Computed values

Task: estimate the r²SCAN+rVV10 result for orthorhombic potassium magnesium gold selenide KMgAuSe₂ in Cmme, #67.
Answer: electron density of states mass 0.59 m_e, effective density of conduction states at 300 K 1.1e+19 per cm³, distance to the next conduction band 0.17 eV, hole mass 0.90 m_e, hole density of states mass 2.0 m_e and effective density of valence states at 300 K 6.9e+19 per cm³

Q: What does HSE06 with spin–orbit coupling give for cubic CuSbF₆ in Fm3̄m, #225?
A: The undoped carriers of each sign (300 K) is 3.4e+16 per cm³, the undoped carriers of each sign (600 K) is 4.8e+18 per cm³ and the undoped carriers of each sign (900 K) is 3e+19 per cm³.

Task: estimate the DFT-PBEsol result for the (001) face of monoclinic CoPdNi intermetallic in C2/m, #12 (10.1 Å film).
Answer: net magnetic moment 0.97 μB per atom

Q: What does r²SCAN+rVV10 give for orthorhombic lanthanum manganese tin selenide La₂MnSnSe₅ in Cmc2₁, #36?
A: The mean Bader charge (La) is 1.84 e, the mean Bader charge (Mn) is 1.04 e, the mean Bader charge (Sn) is 0.90 e and the mean Bader charge (Se) is -1.13 e.

Task: estimate the r²SCAN+rVV10 result for hexagonal Co(0001) on a cubic Mg₂Sn(111) substrate.
Answer: shortest distance across 2.60 Å and interface dipole 2.28 eV

Task: estimate the MACE-MPA-0 (machine-learned potential) result for hexagonal platinum lead silicide Pt₂PbSi₂ in P6₃/mmc, #194 (remark: without LO-TO splitting).
Answer: highest zone-center phonon frequency 297 cm⁻¹

Task: estimate the r²SCAN+rVV10 result for rhombohedral rubidium gadolinium sulfide RbGdS₂ in R3̄m, #166 (at 300 K).
Answer: median free path (heat carriers) 27 nm, median speed (heat carriers) 2.0 km/s and median lifetime (heat carriers) 13 ps

Task: estimate the hybrid DFT (HSE06) result for lithium at the zinc position (Li_Zn) in triclinic ZnTaO₃F in P1̄, #2 (remark: further charges may be stable).
Answer: transition level above valence band (0/-1) 1.05 eV and transition level below conduction band (0/-1) 4.92 eV

Q: What does HSE12s give for orthorhombic copper tin telluride Cu₂SnTe₃ in Imm2, #44 (+1.6% biaxial strain in the (001) plane) (remark: doubtful)?
A: The computed band gap is 0.31 eV.

Task: estimate the HSE06 with spin–orbit coupling result for monoclinic Ag₂CdGeTe₂Se₂ in C2, #5.
Answer: undoped Seebeck coefficient (600 K) -391 μV/K and undoped Seebeck coefficient (900 K) -262 μV/K

Q: What does DFT (r2SCAN) give for stannite-type Cu₂MgSnS₄?
A: The elastic constant (C11) is 92.3 GPa, the elastic constant (C12) is 63.6 GPa, the elastic constant (C13) is 59.5 GPa, the elastic constant (C33) is 92.2 GPa, the elastic constant (C44) is 35.9 GPa and the elastic constant (C66) is 41.5 GPa.

Task: estimate the hybrid DFT (HSE06) result for monoclinic thallium ruthenium oxide TlRu₂O₈ in C2/m, #12.
Answer: computed gap of one spin 2.62 eV

Q: What does r²SCAN+U give for monoclinic SrVO(PO₄) in C2/c, #15?
A: The other spins edge below the valence band top is 3.15 eV and the other spins edge above the conduction band bottom is 1.29 eV.

Task: estimate the DFT (r2SCAN) result for trigonal copper aluminum silicide Cu₈AlSi₂ in P3̄m1, #164.
Answer: net magnetic moment 0.00 μB per atom

Q: What does hybrid DFT (HSE06) give for monoclinic KNH₂ (110) in P2₁/m, #11 (top layer H, then H and KN, from the bulk band edges)?
A: The surface ionization energy is 3.72 eV.

Task: estimate the PET-OMAD-S+D3(BJ) (machine-learned potential) result for rhombohedral HgSc₄As₄Se in R3m, #160.
Answer: volume 26.8 Å³ per atom